Crystal	Space group	System	Method	Remark	Result
SrMgIrGe2	I-4m2	neutral Ge interstitial, 25-atom cell, from the pure elements	MS1	doubtful: it includes the strain energy of another functional's geometry	defect formation energy 1.39 eV
CuCoAs2O7	P1	-	r2SCAN+U and HSE06	-	electronic dielectric constant 3.54; ionic dielectric constant ε_ion 7.38; refractive index n 1.88; birefringence 0.061; normal-incidence reflectance below the band gap 0.093; electronic contribution to the polarizability 14.4 Å³ per formula unit
AgHgGe₂O₆	C2/c	-	r2SCAN	-	energy above the hull (EAH) 53 meV/atom; crystal binding energy relative to isolated atoms 3.96 eV/atom; mass density 6.56 g/cm^3; ΔHf (incl. SOC) -1.149 eV/atom
AmSe	Fm-3m	-	r2SCAN+rVV10	-	density of states at the Fermi level with spin-orbit coupling 0.38 per eV per atom
eveite Mn₂(AsO₄)(OH)	-	300 K	r2SCAN+U	-	frequency ω at which the normalized cumulative κL reaches 50% 49 cm⁻¹; frequency ω at which the normalized cumulative κL reaches 90% 143 cm⁻¹
amorphous Zr76Y24 oxide	-	-	r2SCAN+rVV10	a learned potential made the glass	ρ 5.38 g/cm^3
tetragonal GeO₂(100) deposited on hexagonal Si₃N₄(11-20)	-	-	r2SCAN+rVV10 with HSE06 band edges	-	valence band offset (GeO₂ relative to Si₃N₄) -0.11 eV; conduction band offset (GeO₂ relative to Si₃N₄) -2.15 eV
LaIrPtGa₅	Imm2	-	r2SCAN	-	average Bader volume of La 22.5 Å3; average Bader volume of Ir 23.6 Å3; average Bader volume of Pt 23.8 Å3; average Bader volume of Ga 15.7 Å3
β-TeO₃(10-11) with a cubic RhSi(100) overlayer	-	-	r2SCAN+rVV10	-	minimum interfacial distance 1.61 Å; interfacial dipole shift -1.45 eV
GaPOS₃	P1	-	r2SCAN	-	C45 2.9 GPa; C46 3.4 GPa; C56 -2.1 GPa
Zr₆CuTe₂	P-62m	(10-10) surface, outermost layer Zr, subsurface Te	r2SCAN	-	outward relaxation of surface Zr atoms relative to the slab center -0.35 Å
WPO5	C2/c	Sb substituting for P, 1 in 4	PBEsol	-	energy of substitution 2.96 eV